We ran r2SCAN, for the best-conducting or the mean polarisation on ordered NiGe0.5Si0.5 (No. 11) (remark: above a zero of ε1 at 1.21 eV that is too damped to count) and found that its lowest plasmon energy ħω_p (highest-conductivity or averaged polarization) is 19.98 eV.
When Sc4O (No. 64) is calculated with r2SCAN+rVV10, for the best-conducting or the mean polarisation (remark: above a zero of ε1 at 0.48 eV that is too damped to count), the lowest plasmon energy ħω_p (highest-conductivity or averaged polarization) is 13.03 eV.
We ran r2SCAN, for the best-conducting or the mean polarisation on Ho2Pt5Si2 (No. 123) (remark: above a zero of ε1 at 0.41 eV that is too damped to count) and found that its lowest plasmon energy ħω_p (highest-conductivity or averaged polarization) is 14.56 eV.
We ran r2SCAN+rVV10, for the best-conducting or the mean polarisation on CaSn2S4 (No. 65) (remark: above a zero of ε1 at 2.17 eV that is too damped to count) and found that its lowest plasmon energy ħω_p (highest-conductivity or averaged polarization) is 16.55 eV.
When Sc2RuAl3 (No. 194) is calculated with r2SCAN+rVV10, for the best-conducting or the mean polarisation (remark: above a zero of ε1 at 0.34 eV that is too damped to count), the lowest plasmon energy ħω_p (highest-conductivity or averaged polarization) is 16.63 eV.
When CaMgCoH6 (No. 129) is calculated with r2SCAN, for the best-conducting or the mean polarisation (remark: above a zero of ε1 at 0.38 eV that is too damped to count), the lowest plasmon energy ħω_p (highest-conductivity or averaged polarization) is 15.88 eV.
We ran PBEsol, for the best-conducting or the mean polarisation on MgAlTi6N8 (Fm-3m) (wavelength: 633, thickness: 10) (remark: above a zero of ε1 at 2.01 eV that is too damped to count) and found that its lowest plasmon energy ħω_p (highest-conductivity or averaged polarization) is 8.23 eV.
We ran PBEsol, for the best-conducting or the mean polarisation on antiperovskite Ca3GeN (wavelength: 633, thickness: 10) (remark: above a zero of ε1 at 0.58 eV that is too damped to count) and found that its lowest plasmon energy ħω_p (highest-conductivity or averaged polarization) is 6.78 eV.
When Nd3InC (No. 221) is calculated with r2SCAN+rVV10, for the best-conducting or the mean polarisation (remark: above a zero of ε1 at 0.30 eV that is too damped to count), the lowest plasmon energy ħω_p (highest-conductivity or averaged polarization) is 7.36 eV.
We ran r2SCAN, for the best-conducting or the mean polarisation on LaNi2Si (No. 166) (remark: above a zero of ε1 at 3.83 eV that is too damped to count) and found that its lowest plasmon energy ħω_p (highest-conductivity or averaged polarization) is 13.61 eV.
We ran r2SCAN, for the best-conducting or the mean polarisation on Th2GeBr2 (No. 166) (remark: above a zero of ε1 at 1.54 eV that is too damped to count) and found that its lowest plasmon energy ħω_p (highest-conductivity or averaged polarization) is 11.12 eV.